* ZnSb2 in P43212, Sn on Sb's site: r²SCAN, against HSE06's band edges acceptor ionization energy 0.47 eV, depth of the defect's deepest level from the nearer band edge 0.47 eV
* ordered Mg0.5Zn0.5Se0.5S0.5 in P3m1, trigonal, P_Se: r²SCAN, against HSE06's band edges acceptor ionization energy 0.99 eV, depth of the defect's deepest level from the nearer band edge 0.99 eV